Computed values

## Sc5InGa4 (P4/mmm)
r2SCAN results
occupation n_4s per Ga atom: 1.2
band center ε_4s − EF of occupied Ga states: -6.81 eV
occupation n_4p per Ga atom: 2.4
band center ε_4p − EF of occupied Ga states: -2.76 eV

## Hf2AsP (R3m)
r2SCAN results
occupation n_5d per Hf atom: 3.1
band center ε_5d − EF of occupied Hf states: -3.53 eV
occupation n_4s per As atom: 1.5
band center ε_4s − EF of occupied As states: -11.65 eV
occupation n_4p per As atom: 3.8
band center ε_4p − EF of occupied As states: -3.61 eV

## Li2ZnSiSe4 (I-4)
r2SCAN results
occupation n_3d per Zn atom: 10
centre of gravity of the occupied Zn 3d states with respect to the top of the valence band: -5.97 eV
occupation n_3p per Si atom: 2.2
occupation n_4p per Se atom: 4.9
centre of gravity of the occupied Se 4p states with respect to the top of the valence band: -1.81 eV

## K2CaCdSb2 (P-4m2)
r2SCAN+rVV10 results
occupation n_3p per K atom: 6.0
centre of gravity of the occupied K 3p states with respect to the top of the valence band: -14.38 eV
occupation n_4d per Cd atom: 10
centre of gravity of the occupied Cd 4d states with respect to the top of the valence band: -8.37 eV
occupation n_5s per Sb atom: 1.8
centre of gravity of the occupied Sb 5s states with respect to the top of the valence band: -8.05 eV